Simulation summary

Ni3AuAl2 (space group P4/mmm) by r²SCAN -> elastic constant C11 209 GPa, elastic constant C12 164 GPa, elastic constant C13 166 GPa, elastic constant C33 207 GPa, elastic constant C44 115 GPa, elastic constant C66 109 GPa
RhCoBiO₆ (space group P312) by r2SCAN+U -> reflectance at 450 nm 20 %, reflectance at 550 nm 16 %, reflectance at 633 nm 24 %, reflectance at 650 nm 27 %
RuLa₃NaO₆ (space group R3̄c) by PBEsol -> calculated Eg 1.41 eV
amorphous Si4O5N2, Sn on Si's site, mean over sites by r²SCAN (remark: the same calculation in HSE06 failed its lab check in oxides; a learned potential made the glass) -> (+/0) charge transition level above the VBM -0.35 eV, (0/-) charge transition level above the VBM 2.69 eV, (-/2-) charge transition level above the VBM 2.55 eV, (0/2-) charge transition level above the VBM 2.62 eV
RbAlF₄ (rubidium tetrafluoroaluminate) (space group I4/mcm) by r2SCAN shifted to the HSE06 gap -> index of refraction at 589 nm for light polarized perpendicular to the c-axis 1.41, refractive index along the c axis at 589 nm 1.40
rutile tin dioxide by PBEsol (remark: without LO-TO splitting) -> maximum zone-center phonon frequency (no LO-TO splitting) 733 1/cm; vs expt.: highest zone-centre phonon 776 cm⁻¹ (rutile, B2g Raman)
ScAlCO (space group P63mc) by r²SCAN -> scandium 3d occupation number per atom 1.5, scandium 3d band centre (filled states only, valence band top at zero) -3.71 eV, aluminum 3p occupation number per atom 1.4, aluminum 3p band centre (filled states only, valence band top at zero) -5.65 eV, carbon 2p occupation number per atom 3.8, carbon 2p band centre (filled states only, valence band top at zero) -2.17 eV
CoSi₂ (111) deposited on MgSe (100) by r2SCAN+rVV10 (remark: this method failed a lab check: work of separation) -> separation work 0.63 J/m²
DyAl3 (space group P63/mmc) by r²SCAN -> ⟨ε2^inter⟩ (800–2500 nm) 40
ZrBr₂I₂ (space group P1̄), Ta_{Zr}, on 1 of 6 sublattice sites by HSE06+D3(BJ) (remark: doubtful) -> calculated max. energy gap near EF 1.456 eV
Cu₂CsAsO₄ (space group I4̄2d) by r2SCAN+U -> crystallographic density Dx 4.25 g cm⁻³, E_hull (compound itself excluded from the hull) 83 meV atom⁻¹
ordered Cs₀.₅K₀.₅MgAs (space group P4mm) by r2SCAN + spin-orbit coupling -> valence-band spin splitting 0.00 meV, conduction-electron spin splitting 0.00 meV, conduction-band spin-splitting coefficient α 0.08 eV Å